- orthorhombic LuSc2N3 (space group Immm): MACE-MPA-0 (machine-learned potential) unit-cell volume 146.2 Å³, number of formula units Z 2
- orthorhombic CuRhO2 (space group Pmna): r²SCAN+U unit-cell volume (Z = 2) 92.24 Å³, volume per atom 11.53 Å³
- tetragonal K2HgGeSe4 (space group I-42m): HSE unit-cell volume (Z = 2) 457.1 Å³
- cubic Zr8CN (space group Fm-3m): GGA-PBEsol unit-cell volume 749.7 Å³, number of formula units Z 4